Calculated properties

Within r2SCAN+rVV10, Cmc21 Mg2PN3(100) on top of Pbam PbZrO3(011) is found to have a work of separation of 1.91 J m-2, a closest atomic contact across the interface of 1.89 angstrom and an interface dipole potential step ΔV of -1.52 eV.

Within r2SCAN, MoSe2 (molybdenum(IV) selenide) (space group #205) is found to have a DOS within ~0.4 eV of EF of 0.128 states/eV per atom, a spin polarisation of the electronic states near the Fermi level of -60.06 % and a maximum site-projected spin moment of 2.055 Bohr magnetons.